formula, symmetry, system, functional, remark, result
Ca5Pd6Sn6, Im-3m, -, r2SCAN, -, plasma energy 4.00 eV; RMS Fermi velocity 6.85 ×10⁵ m/s; ρ0 × λ 22.3 ×10⁻¹⁶ Ω m²
Sr2CuSe2O6Cl2, #14, -, r²SCAN+U, -, energy above hull (E_hull) 2 meV atom⁻¹; mass per unit volume 4.42 g cm⁻³
B4C, #8, carbon-site manganese, "r²SCAN, against HSE06's band edges", -, donor energy level below the bottom of the conduction band 2.24 eV; acceptor ionisation energy (EA − EV) 2.84 eV; depth ΔE of the deepest defect level from the closer of Ec and Ev 1.56 eV
Zr6TiIn5, P2/m, -, r2SCAN, -, elastic constant C11 184 GPa; elastic constant C12 77.8 GPa; elastic constant C13 38.4 GPa; elastic constant C22 153 GPa; elastic constant C23 69.8 GPa; elastic constant C33 192 GPa
LaPd2F11, I4/mcm, -, r2SCAN, has imaginary modes, minimum phonon frequency (negative if imaginary) -63 cm-1; upper limit of the phonon spectrum 691 cm-1; frequency of the highest longitudinal optical (LO) mode at the Γ point 690 cm-1
HfZrO4, Cmmm, "Zr 3d core level, reference: zirconium, in space group 194", r2SCAN, -, VBM-referenced binding energy (BE) 179.81 eV; core-electron binding energy shift (ΔCEBE) 1.01 eV; initial-state contribution to the binding energy shift -1.23 eV; relaxation contribution to the binding energy shift 2.24 eV
W3Ti, #71, (112) surface, r2SCAN, -, surface formation energy 3.08 J m⁻²
Pd2Na4O, #129, -, r2SCAN, -, V/N 16.1 Å³ per atom
ScFeRhSi2, I-4m2, -, r2SCAN, -, net magnetization 0.00 μB/atom
NbRh2, Cmmm, -, GAM, -, V/N 15.3 Å³ per atom
WP2, Cmc21, electrons, HSE06 + spin-orbit coupling, -, Seebeck coefficient α for a doping density of 1e+18/cm³ at 300 K 3 μV/K; Seebeck coefficient α for a doping density of 1e+19/cm³ at 300 K 3 μV/K; Seebeck coefficient α for a doping density of 1e+20/cm³ at 300 K 3 μV/K; Seebeck coefficient α for a doping density of 1e+21/cm³ at 300 K -2 μV/K
ZnRhBa2N, #123, -, r²SCAN+rVV10, -, "lightness (L*) 77; a* (CIELAB colour) -4; CIE b* 1; CIE 1976 a,b chroma 4"